DFT results

a learned potential, on a structure that the potential relaxed and DFT didn't run on ZrW2O7 (P63) finished: volume of the MLFF-optimized structure without DFT optimization = 12.02 A^3/atom, MLIP formation energy (MLIP-relaxed structure, no DFT relaxation) = -2.553 eV atom⁻¹, MLIP energy above competing phases (MLIP-relaxed structure, no DFT relaxation) = 97 meV atom⁻¹